Calculated properties

Calculations on NbMo (Imma) with r2SCAN meta-GGA yield a unit cell volume (8 atoms) of 133.7 Å³. Calculations on VRh₃ (P6₃/mmc, No. 194) with r2SCAN meta-GGA yield a volume of the conventional unit cell of 107.3 Å³ and a number of formula units Z of 2. With r2SCAN meta-GGA, we obtain for Ca₂TiO₄ (Fddd, No. 70) a cell volume V of 803.6 Å³ and a number of formula units Z of 8. With SevenNet-0 (machine-learned potential), we obtain for ordered PbSe₀.₅Te₀.₅ (P3m1, No. 156) a volume of the conventional unit cell (4 atoms) of 164.8 Å³ and a volume per atom of 41.21 Å³. With r2SCAN meta-GGA, we obtain for BaRh5P2 (Immm) a unit cell volume (Z = 2) of 262.2 Å³. With GGA-PBE, we obtain for cristobalite silica (P4₁2₁2, No. 92) a unit cell volume of 184.4 Å³, a number of formula units Z of 4 and a volume per atom of 15.36 Å³. With GGA-PBE, we obtain for Os2TiSi (Fm-3m) a unit cell volume of 220.2 Å³ and a number of atoms in the cell of 16. With LAK, we obtain for AuZnAs (F-43m, No. 216) a unit cell volume (Z = 4) of 245.5 Å³ and a volume per atom of 20.46 Å³. Calculations on LiTiTe₂ (P-3m1, No. 164) with DFT-LDA yield a unit cell volume of 86.32 Å³ and a number of atoms in the cell of 4. Calculations on Au₅CuSn₆ (P-31m, No. 162) with GGA-PBEsol yield a conventional cell volume (Z = 1) of 262.0 Å³ and a volume per atom of 21.83 Å³. Calculations on Sc₃GeSi₄ (P-6, No. 174) with GGA-PBEsol yield a unit-cell volume (8 atoms) of 132.6 Å³. With r2SCAN+D3(BJ), we obtain for BaAu₅ (P6/mmm, No. 191) a unit-cell volume of 133.1 Å³ and a number of atoms in the cell of 6. Calculations on BaCaZn₂Cd₂ (P-3m1, No. 164) with r2SCAN+SOC yield a unit cell volume (6 atoms) of 163.5 Å³ and a volume per atom of 27.25 Å³. With r2SCAN meta-GGA, we obtain for MnVO₄ (Imma, No. 74) a cell volume V of 247.9 Å³ and a number of atoms in the cell of 24. With DFT-LDA, we obtain for Sr₂ZnO₃ (Immm, No. 71) a cell volume of 170.0 Å³, a number of atoms in the cell of 12 and a volume per atom of 14.17 Å³. Calculations on Nd₄InSbS₉ (P4₃2₁2, No. 96) with HSEsol yield a cell volume V of 2808 Å³, a number of atoms in the cell of 120 and a volume per atom of 23.40 Å³. Calculations on RhIn₃ (Cmcm, No. 63) with MACE-MPA-0 (machine-learned potential) yield a unit cell volume (16 atoms) of 337.9 Å³. With r2SCAN meta-GGA, we obtain for Y₆Co₄NiPd (I4/mmm, No. 139) a volume of the unit cell (24 atoms) of 474.1 Å³. With MACE-MPA-0 (machine-learned potential), we obtain for indium bismuthide (P-6m2, No. 187) a unit cell volume of 60.93 Å³, a number of atoms in the cell of 2 and a volume per atom of 30.47 Å³. With r2SCAN meta-GGA, we obtain for Mg4VPAs6 (Cm) a volume of the unit cell (Z = 2) of 593.1 Å³. With GGA-PBEsol, we obtain for Mg₄ZnSSe₄ (P1, No. 1) a cell volume (10 atoms) of 246.2 Å³ and a volume per atom of 24.62 Å³. With r2SCAN+rVV10, we obtain for Sr₃TeS₂ (C2/m, No. 12) a cell volume (Z = 4) of 726.7 Å³ and a volume per atom of 30.28 Å³. Calculations on NaLaSe₂ (R-3m, No. 166) with DFT-LDA yield a unit cell volume (hexagonal axes, Z = 3) of 319.4 Å³ and a volume per atom of 26.62 Å³. Calculations on IrAl₂ (P-62m, No. 189) with AM05 yield a unit-cell volume (9 atoms) of 129.1 Å³. Calculations on Mg₄Ir₄Ga₂SiGe (I4mm, No. 107) with r2SCAN meta-GGA yield a volume of the conventional unit cell of 410.9 Å³, a number of formula units Z of 2 and a volume per atom of 17.12 Å³. With r2SCAN meta-GGA, we obtain for Bi (Fm-3m) a cell volume V of 125.2 Å³ and a number of atoms in the cell of 4. With MACE-MPA-0+D3(BJ) (machine-learned potential), we obtain for GaAlN₂ (P3m1, No. 156) a unit cell volume of 131.0 Å³ and a number of formula units Z of 3. With PET-MAD-S 1.6 (machine-learned potential), we obtain for Zr₂Ti₄TaMoGe₄ (I4mm, No. 107) a cell volume of 405.4 Å³, a number of atoms in the cell of 24 and a volume per atom of 16.89 Å³. With GGA-PBEsol, we obtain for Cs₅RbO₆ (Imm2, No. 44) a volume of the conventional unit cell of 595.7 Å³, a number of formula units Z of 2 and a volume per atom of 24.82 Å³. With optB88-vdW, we obtain for Rb₃Sr (Pm-3m, No. 221) a conventional cell volume (Z = 1) of 313.8 Å³. With AM05, we obtain for magnesium metasilicate (C2/m, No. 12) a cell volume V (Z = 4) of 185.6 Å³ and a volume per atom of 9.279 Å³. With r2SCAN meta-GGA, we obtain for ScGe2 (Cmcm) a cell volume (Z = 4) of 220.8 Å³ and a volume per atom of 18.40 Å³.